SrAu5 (P6/mmm) by r2SCAN → volumetric mass density 13.92 g/cm^3, N(E_F) 0.33 per eV per atom
Ba2AsI2 (C2/m) by r2SCAN+rVV10 → volumetric mass density 4.71 g/cm^3, signed distance to the hull of all other phases (positive above) 32 meV/atom, atomisation energy per atom 3.83 eV/atom
TiWP2 (Imm2) by r2SCAN → volumetric mass density 8.29 g/cm^3, signed distance to the hull of all other phases (positive above) -9 meV/atom, atomisation energy per atom 5.74 eV/atom, N(E_F) 0.08 per eV per atom
Ga2SeS2 (Imm2) by PBE → volumetric mass density 3.93 g/cm^3, atomisation energy per atom 3.43 eV/atom
YbBeSi (P63/mmc, #194) by r2SCAN → volumetric mass density 6.63 g/cm^3, atomisation energy per atom 4.02 eV/atom, N(E_F) 1.44 per eV per atom
Cs2S (P63/mmc, #194) by r2SCAN+rVV10 → volumetric mass density 4.47 g/cm^3, signed distance to the hull of all other phases (positive above) 34 meV/atom, atomisation energy per atom 2.79 eV/atom [experimental value: Cs2S (Pnma): density = 4.15 g/cm³ (pycnometric), cohesive energy = 191 kcal/mol (298 K)]
Ag3SbS3 (P63, #173) by r2SCAN+rVV10 → volumetric mass density 5.46 g/cm^3, atomisation energy per atom 3.15 eV/atom [experimental value: Ag3SbS3 (pyrargyrite, proustite type, R3c): density = 5.861 g/cm³ (X-ray density)]
Sr2ScRuO6 (I4/m, #87) by r2SCAN → volumetric mass density 5.47 g/cm^3, signed distance to the hull of all other phases (positive above) -69 meV/atom, atomisation energy per atom 5.87 eV/atom
Ba2BiCl (R-3m, #166) by r2SCAN+rVV10 → volumetric mass density 5.45 g/cm^3, signed distance to the hull of all other phases (positive above) 96 meV/atom, atomisation energy per atom 3.91 eV/atom
Zr3C2 (C2/m) by r2SCAN → volumetric mass density 6.28 g/cm^3, signed distance to the hull of all other phases (positive above) -15 meV/atom, atomisation energy per atom 7.34 eV/atom, N(E_F) 0.38 per eV per atom
Ba6Fe3Ge5Te5 (R-3m) by PBE → volumetric mass density 5.37 g/cm^3, signed distance to the hull of all other phases (positive above) 25 meV/atom, atomisation energy per atom 4.05 eV/atom, N(E_F) 0.29 per eV per atom
La2Co5 (R-3m, #166) by r2SCAN → volumetric mass density 7.19 g/cm^3, atomisation energy per atom 4.52 eV/atom, N(E_F) 0.67 per eV per atom